Simulation summary

According to DFT (r2SCAN), a chemically disordered alloy of CuIn0.625B0.375S2 (No. 122) has a mixing energy of 62.0 meV/atom, an interaction parameter of 1.058 eV per shared site, a density of 4.60 g/cm³ and a volume above Vegard's law of 0.2 %. According to DFT (r2SCAN), tetragonal InRu2Ta (No. 123) has a states at the Fermi level of 0.27 per eV per atom. According to r2SCAN+rVV10, C4H6O5N6 (P21) has a net magnetic moment of 0.0 μB/atom. At the HSE06+D3(BJ) level, a substitutional Bi impurity at the Te site (Bi_Te) (6-fold site) in triclinic As2Te3 (No. 2) (site fraction 1/21) shows a computed gap between filled and empty levels of 0.000 eV. According to DFT (r2SCAN), the complex formed by a substitutional Al impurity at the Si site and Si on the C site (Al_Si–Si_C) in 4H-CSi has a binding energy (positive if they attract) (Al_Si(-1) + Si_C(+1) → Al_Si–Si_C(0)) of 0.62 eV and a binding energy (positive if they attract) (Al_Si(-1) + Si_C(0) → Al_Si–Si_C(-1)) of -0.43 eV. According to r2SCAN+U, tetragonal Ir2O6W (No. 136) has a density of 11.17 g/cm³ and an energy above competing phases of 134 meV/atom. According to r2SCAN+rVV10, tetragonal SbSn2Sr (No. 123) has a plasma frequency of 6.73 eV, a rms Fermi velocity of 9.78 ×10⁵ m/s, a resistivity times mean free path of 11.5 ×10⁻¹⁶ Ω m², a lowest plasma frequency of 5.91 eV, a highest plasma frequency of 8.13 eV and a resistivity times mean free path along best axis of 8.20 ×10⁻¹⁶ Ω m². According to DFT (r2SCAN), SrMg6Sn2 (P4/mmm) has an absorption of a small sphere in water (400 to 700 nm) of 13 μm²/μm³ and an absorption of a small sphere in water (700 to 1350 nm) of 4.1 μm²/μm³. According to DFT (r2SCAN), a neutral Sr interstitial (Sr_i) in tetragonal Ag5MgSr (No. 119) (28-atom host supercell) has a largest shift of a host atom of 1.313 Å. According to DFT (r2SCAN), orthorhombic Al2Au10La (No. 69) has a mean interband ε2 from 800 to 2500 nm of 54. At the PET-MAD-S 1.6+D3(BJ) (machine-learned potential) level, tetragonal ordered Hg0.5Zn0.5Se (No. 115) (under 4.5 GPa) shows a volume of 24 Å³/atom. At the DFT (r2SCAN) level, LaMgNiAl (Cmc21) shows a plasma frequency of 2.73 eV, a rms Fermi velocity of 4.01 ×10⁵ m/s, a resistivity times mean free path of 27.6 ×10⁻¹⁶ Ω m², a lowest plasma frequency of 2.53 eV, a highest plasma frequency of 2.89 eV and a resistivity times mean free path along best axis of 24.9 ×10⁻¹⁶ Ω m². According to optPBE-vdW, Sr2RuGaN (P4/mmm) has a density of states within about 0.2 eV of the Fermi level of 0.455 states/eV per atom. At the DFT (r2SCAN) level, orthorhombic MgSr3Zn (No. 63) shows a nearest neighbours (Sr–Mg) of 3.48 Å and a nearest neighbours (Sr–Zn) of 3.48 Å. At the hybrid DFT (HSE06) level, monoclinic Ag2Cl8IrNa (No. 10) shows a computed band gap of 0.0 eV. According to DFT (r2SCAN), cubic FeHfO6Sr2 (No. 225) has a Neel temperature of 363 K, a mean field temperature of 488 K, a Curie Weiss temperature of 364 K, a magnon bandwidth of 123 meV and a fastest magnon speed of 16 km/s. At the DFT (r2SCAN) level, rhombohedral Ag3SSe3Ta (No. 160) (remark: signs depend on the cell's orientation) shows a second-harmonic coefficient (d33) of -4.25 pm/V, a second-harmonic coefficient (d22) of 4.03 pm/V and a second-harmonic coefficient (d31) of 0.35 pm/V. At the r2SCAN+rVV10 level, triclinic Ag4Hg3Se9Sn2 (No. 1) shows a distance to the next valence band of 0.03 eV. At the DFT (r2SCAN) level, orthorhombic O10PuTa3 (No. 70) shows an energy above hull of 0.0 meV/atom, a cohesive energy of 7.09 eV/atom, a density of 8.25 g/cm³ and a formation energy with spin-orbit coupling of -3.132 eV/atom. According to DFT (r2SCAN), the 119Sn Mössbauer resonance in trigonal InLa2Pt4Sn (No. 164) has an isomer shift against CaSnO3 or SnO2 (Sn) of 1.58 mm/s, a quadrupole splitting (Sn) of -0.79 mm/s, a field gradient Vzz (Sn) of 9.52 ×10²¹ V/m² and a field gradient's asymmetry (Sn) of 0.00. At the hybrid DFT (HSE06) level, Cs3K3MnCl8 (R-3m) shows a computed least direct gap of 4.88 eV. According to DFT (r2SCAN), tetragonal AuRh3Sc4 (No. 123) has a mean Bader basin volume (Sc) of 10.4 Å³, a mean Bader basin volume (Rh) of 23.6 Å³ and a mean Bader basin volume (Au) of 26.0 Å³. According to DFT (r2SCAN), cubic Al2CoPt (No. 225) has a nearest neighbours (Co–Al) of 2.58 Å and a nearest neighbours (Pt–Al) of 2.58 Å. At the hybrid DFT (HSE06) level, a chemically disordered alloy of As2Te2.222Se0.778 (No. 12) shows a computed band gap of 0.8 eV.